Within DFT-r2SCAN, La4VOSe6 (P63mc) is found to have a vib. entropy (50 K) of 64 J/(mol K), a vib. entropy (100 K) of 176 J/(mol K), a vib. entropy (200 K) of 346 J/(mol K), a vib. entropy (298 K) of 456 J/(mol K), a vib. entropy (600 K) of 660 J/(mol K) and a vib. entropy (1000 K) of 811 J/(mol K).
Measurements on MgBr2 (P-3m1) find a standard entropy of 117.2 J/(mol K) (hexagonal, 298 K). Within r²SCAN+rVV10, magnesium bromide (MgBr₂) (P-3m1, no. 164) is found to have a vib. entropy (50 K) of 15.0 J/(mol K), a vib. entropy (100 K) of 42.3 J/(mol K), a vib. entropy (200 K) of 84.0 J/(mol K), a vib. entropy (298 K) of 111.6 J/(mol K), a vib. entropy (600 K) of 162.6 J/(mol K) and a vib. entropy (1000 K) of 200.4 J/(mol K).
Within DFT-r2SCAN, Au1 Ca1 Mg1 (Pnma, no. 62) is found to have a vib. entropy (50 K) of 17.1 J/(mol K), a vib. entropy (100 K) of 45.6 J/(mol K), a vib. entropy (200 K) of 87.9 J/(mol K), a vib. entropy (298 K) of 115.8 J/(mol K), a vib. entropy (600 K) of 166.8 J/(mol K) and a vib. entropy (1000 K) of 204.9 J/(mol K).
Within DFT-r2SCAN, Ba1 O6 Si1 Te1 (P-31c, no. 163) is found to have a vib. entropy (50 K) of 13.5 J/(mol K), a vib. entropy (100 K) of 41.4 J/(mol K), a vib. entropy (200 K) of 100.8 J/(mol K), a vib. entropy (298 K) of 154.8 J/(mol K), a vib. entropy (600 K) of 282.6 J/(mol K) and a vib. entropy (1000 K) of 389.7 J/(mol K).